| crystal | space group | functional | remark | result |
|---|---|---|---|---|
| hexagonal ZrHf | P-6m2 | PET-OMat-S (machine-learned potential) | - | unit cell volume 45.80 Å³; number of formula units Z 1; volume per atom 22.90 Å³ |
| monoclinic SnCs5P3 | P21/c | r²SCAN | - | unit cell volume 1371 Å³; number of formula units Z 4 |
| monoclinic Ga3CuIn2O6 | C2/m | r²SCAN | - | unit cell volume (Z = 2) 291.1 Å³; volume per atom 12.13 Å³ |
| orthorhombic VTaZr2Ge2 | Immm | PET-OMAD-S (machine-learned potential) | - | unit cell volume (12 atoms) 206.9 Å³ |
| rhombohedral Cu4CsP2 | R-3m | r²SCAN | - | unit cell volume (hexagonal axes, 21 atoms) 379.1 Å³ |
| orthorhombic AlBe2Cu2Y | Cmmm | GGA-PBEsol | - | unit cell volume 163.8 Å³; number of atoms in the cell 12 |
| monoclinic GaAl2InBAs5 | Cm | GGA-PBEsol | - | unit cell volume 432.0 Å³; number of formula units Z 2 |
| tetragonal TaCu2AgSe4 | P-42m | r²SCAN | - | unit cell volume 199.4 Å³; number of formula units Z 1 |
| monoclinic GaCuCl4 | P2/m | PBE+D3(BJ) | - | unit cell volume (Z = 1) 126.9 Å³; volume per atom 21.15 Å³ |
| tetragonal BeCd4Li2Se6 | I-4 | HSEsol | - | unit cell volume (Z = 2) 601.4 Å³ |
| orthorhombic AgCuCa3 | Pmc21 | r2SCAN+rVV10 | - | unit cell volume (10 atoms) 270.5 Å³ |
| ramsdellite TiO2 | Pnma | r²SCAN | - | unit cell volume (Z = 4) 136.1 Å³ |
| monoclinic Mo2TiHf | P2/m | GGA-PBE | - | unit cell volume 68.92 Å³; number of formula units Z 1; volume per atom 17.23 Å³ |
| orthorhombic Al5Cu6Ti | Cmmm | r2SCAN+rVV10+SOC | - | unit cell volume 313.7 Å³; number of formula units Z 2 |
| HgTe | F-43m | GGA-PBEsol | - | unit cell volume (Z = 4) 276.8 Å³ |
| hexagonal Mn6UGe6 | P6/mmm | r²SCAN | - | unit cell volume (Z = 1) 193.3 Å³; volume per atom 14.87 Å³ |
| trigonal AlInCu2Se4 | P-3m1 | LDA+U | - | unit cell volume 188.8 Å³; number of formula units Z 1 |
| tetragonal La2O | P4/mmm | r2SCAN+rVV10 | - | unit cell volume 68.16 Å³; number of formula units Z 1 |
| Nb2PdSe6 | C2/m | GGA-PBEsol | - | unit cell volume (Z = 2) 389.3 Å³ |
| monoclinic MnBiF6 | P21 | r2SCAN+U+rVV10 | - | unit cell volume (Z = 2) 207.8 Å³ |
| rhombohedral AuCuPt2 | R-3m | r²SCAN | - | unit cell volume (hexagonal axes) 180.1 Å³; number of formula units Z 3 |
| tetragonal AuPd2NbMg2 | I4/mmm | PET-OMat-S (machine-learned potential) | - | unit cell volume 399.6 Å³; number of formula units Z 4 |
| orthorhombic Tb2GeSi | Amm2 | GGA-PBEsol | - | unit cell volume (8 atoms) 173.5 Å³ |
| TlScO2 | Pmmn | r²SCAN | - | unit cell volume 133.9 Å³; number of formula units Z 2 |
| Cs2GeP2 | Ibam | GGA-PBEsol | - | unit cell volume (Z = 4) 664.3 Å³ |
| trigonal S (elemental sulfur) | P3221 | GGA-PBE | doubtful | unit cell volume 102.0 Å³; number of atoms in the cell 3 |
| cubic SnCa6S8 | Fm-3m | GGA-PBEsol | - | unit cell volume 1414 Å³; number of formula units Z 4; volume per atom 23.57 Å³ |
| orthorhombic PtZnO3 | Cmcm | r²SCAN | - | unit cell volume (20 atoms) 206.5 Å³; volume per atom 10.33 Å³ |
| orthorhombic Sr3O5C | Pnma | r²SCAN | - | unit cell volume (Z = 4) 486.7 Å³; volume per atom 13.52 Å³ |
| trigonal Zn2PbSrO2S2 | P3m1 | LDA | - | unit cell volume 147.3 Å³; number of formula units Z 1; volume per atom 18.41 Å³ |
| AlB2-type magnesium diboride | P6/mmm | GGA-PBEsol | - | unit cell volume (Z = 1) 28.44 Å³; volume per atom 9.480 Å³ |
| Ba4Cu3ReO12 | R-3m | r²SCAN | - | unit cell volume (hexagonal axes, 60 atoms) 801.6 Å³; volume per atom 13.36 Å³ |